Formula	Symmetry	Case	Theory	Remark	Surface energy σ [J m-2]
Rh5Ga2As	Pbam	(100) surface, ending in Rh over Rh and Ga	DFT (r2SCAN)	-	1.79
L10 VPt	-	(110) slab, 13.2 Å thick film	hybrid DFT (HSE06)	doubtful: it includes the strain energy of another functional's geometry	2.99
Tl$_{2}$CrF$_{6}$	P-3m1	(11-20) slab, 8.7 Å thick film	DFT (PBEsol)	-	0.19
PbZrO$_{4}$	P-42$_{1}$m	(001) slab	r2SCAN+rVV10	-	1.35
ordered GaP$_{0.5}$Sb$_{0.5}$	P3m1	(11-20) slab, 10.2 Å thick film	DFT (PBEsol)	-	0.44
CuGa$_{2}$Te$_{4}$	I-4	(101) slab	DFT (r2SCAN)	-	0.31
Pd$_{2}$Au$_{6}$Al	C2/m	(100) slab, 14.1 Å thick film	PET-OMAD-S (machine-learned potential)	-	1.17
SrPdGa$_{2}$	R-3m	(11-20) slab, 8.6 Å thick film	mBEEF	doubtful: it includes the strain energy of another functional's geometry	0.89
Cu$_{5}$Ga$_{9}$Se$_{16}$	P-4m2	(113) slab	DFT (r2SCAN)	-	0.46
MgIn$_{6}$Sn$_{2}$	P-3m1	(10-10) slab, 9.0 Å thick film	hybrid DFT (HSE06)	doubtful: it includes the strain energy of another functional's geometry	0.29
TiS$_{5}$	Cmcm	(010) slab	r2SCAN+D4	-	0.13
YScAg4	Cmmm	(100) surface, 10.2 Å film	hybrid DFT (HSE06)	doubtful: it includes the strain energy of another functional's geometry	1.08